{"formula": "half-Heusler MnCoSb", "sg": "No. 216", "xc": "DFT-PBE", "unit-cell volume [Å³]": 198.0, "number of atoms in the cell": 12, "volume per atom [Å³]": 16.50}
{"formula": "Au2 In1 Li4 Sn1", "sg": "No. 122", "xc": "DFT-r2SCAN", "conventional cell volume [Å³]": 544.0, "number of formula units Z": 4}
{"formula": "H2 K1 Li1 O2", "sg": "No. 115", "xc": "RPBE+D3", "cell volume V [Å³]": 75.21, "number of formula units Z": 1, "volume per atom [Å³]": 12.54}
{"formula": "Ir1 Nb5", "sg": "No. 10", "xc": "DFT-HSE06", "cell volume V [Å³]": 102.0, "number of formula units Z": 1}
{"formula": "Au2TeS2", "sg": "P2/c", "xc": "r²SCAN+rVV10", "unit cell volume [Å³]": 245.1, "number of formula units Z": 2}
{"formula": "O3 Pb1 Ti1", "sg": "No. 11", "xc": "SevenNet-0+D3(BJ) (machine-learned potential)", "volume of the conventional unit cell (Z = 2) [Å³]": 137.3}
{"formula": "N1 Na1 O1 Si1", "sg": "No. 160", "xc": "LAK", "volume of the unit cell (hexagonal axes, Z = 3) [Å³]": 197.5}
{"formula": "mu-Nb7Co6", "xc": "DFT-PBEsol", "conventional cell volume (hexagonal axes, 39 atoms) [Å³]": 538.4}
{"formula": "Ir2 Pt1 Si1 Ti12", "sg": "No. 202", "xc": "DFT-r2SCAN", "volume of the unit cell (64 atoms) [Å³]": 1004}
{"formula": "Po", "sg": "Pm-3m", "xc": "DFT-r2SCAN", "cell volume (1 atom) [Å³]": 37.14}
{"formula": "Al1 Ga3 N2 P2", "sg": "No. 6", "xc": "MACE-MPA-0 (machine-learned potential)", "volume of the unit cell (8 atoms) [Å³]": 125.4}
{"formula": "Cu2 Ta3 Ti1 V2", "sg": "No. 25", "xc": "SevenNet-0 (machine-learned potential)", "volume of the unit cell (8 atoms) [Å³]": 124.5}
{"formula": "Cu5 Sc1", "sg": "No. 216", "xc": "DFT (LDA)", "volume of the conventional unit cell [Å³]": 298.6, "number of atoms in the cell": 24}
{"formula": "HgTl", "sg": "Pm-3m", "xc": "DFT-r2SCAN", "cell volume V [Å³]": 56.18, "number of formula units Z": 1}
{"formula": "Au2 Sr3", "sg": "No. 148", "xc": "DFT-r2SCAN", "conventional cell volume (hexagonal axes, 45 atoms) [Å³]": 1497}
{"formula": "Mg3ZnO4", "sg": "P4/mmm", "xc": "DFT-PBEsol", "volume of the unit cell [Å³]": 75.57, "number of formula units Z": 1}
{"formula": "Bi1 Li2 Pd1", "sg": "No. 216", "xc": "r²SCAN+rVV10", "volume of the unit cell [Å³]": 273.3, "number of formula units Z": 4, "volume per atom [Å³]": 17.08}
{"formula": "K2NaCdF6", "sg": "I4/m", "xc": "DFT-PBEsol", "volume of the unit cell (20 atoms) [Å³]": 315.5}
{"formula": "Ca1 Cr2 Te4", "sg": "No. 227", "xc": "r²SCAN+rVV10", "cell volume V [Å³]": 1707, "number of atoms in the cell": 56}
{"formula": "Ba2 S7 Ta2", "sg": "No. 12", "xc": "r²SCAN+rVV10", "cell volume [Å³]": 706.6, "number of atoms in the cell": 22, "volume per atom [Å³]": 32.12}
{"formula": "Al1 In1 O3", "sg": "No. 167", "xc": "DFT-PBEsol", "unit cell volume (hexagonal axes, Z = 6) [Å³]": 298.7}
{"formula": "FeCoB", "sg": "Fmmm", "xc": "DFT-PBE", "cell volume (24 atoms) [Å³]": 212.1}
{"formula": "Bi1 Sb1 Se1 Te2", "sg": "No. 160", "xc": "PBE+D3(BJ)", "cell volume (hexagonal axes) [Å³]": 459.2, "number of atoms in the cell": 15}
{"formula": "Mo1 Si8 Ti3", "sg": "No. 21", "xc": "CHGNet 0.3.0 (machine-learned potential)", "volume of the unit cell [Å³]": 335.9, "number of formula units Z": 2, "volume per atom [Å³]": 14.00}